Q: What does DFT (r2SCAN) give for Ca2Rh4ZnSb3 (space group P-4m2)?
A: The real dielectric function ε_1(633 nm) is -4.6 and the imaginary part of the dielectric function at 633 nm is 14.

Task: estimate the DFT (r2SCAN) result for Ba2Au5Ga2 (space group P4/mmm).
Answer: real dielectric function ε_1(633 nm) -2.3 and imaginary part of the dielectric function at 633 nm 11

Task: estimate the DFT (r2SCAN) result for Ti5In (space group P-62m).
Answer: real dielectric function ε_1(633 nm) -1.7 and imaginary part of the dielectric function at 633 nm 22

Task: estimate the DFT (r2SCAN) result for Pd2InO4 (space group I41/a).
Answer: real dielectric function ε_1(633 nm) 5.7 and imaginary part of the dielectric function at 633 nm 3.0

Task: estimate the DFT (r2SCAN) result for SrPtGa2Ge (space group Imm2).
Answer: real dielectric function ε_1(633 nm) 4.6 and imaginary part of the dielectric function at 633 nm 22

Q: What does DFT (r2SCAN) give for AgAu6Sn2 (space group C2/m)?
A: The real dielectric function ε_1(633 nm) is -18 and the imaginary part of the dielectric function at 633 nm is 20.

Task: estimate the DFT (r2SCAN) result for BaNiCuZn (space group R3m).
Answer: real dielectric function ε_1(633 nm) -6.2 and imaginary part of the dielectric function at 633 nm 13

Task: estimate the r²SCAN+rVV10 result for CaY2Te3 (space group P-3m1).
Answer: real dielectric function ε_1(633 nm) -0.64 and imaginary part of the dielectric function at 633 nm 2.5

Q: What does DFT (r2SCAN) give for beta-Au7Ga2?
A: The real dielectric function ε_1(633 nm) is -15 and the imaginary part of the dielectric function at 633 nm is 18.

Q: What does DFT (r2SCAN) give for Sr2AgAu6Zn (space group C2/m)?
A: The real dielectric function ε_1(633 nm) is -7.5 and the imaginary part of the dielectric function at 633 nm is 19.

Q: What does r²SCAN+rVV10 give for NbNi2TeSe2 (space group P21/m)?
A: The real dielectric function ε_1(633 nm) is 8.8 and the imaginary part of the dielectric function at 633 nm is 12.

Q: What does DFT (r2SCAN) give for TiNbMoAl (space group P4mm)?
A: The real dielectric function ε_1(633 nm) is 9.2 and the imaginary part of the dielectric function at 633 nm is 34.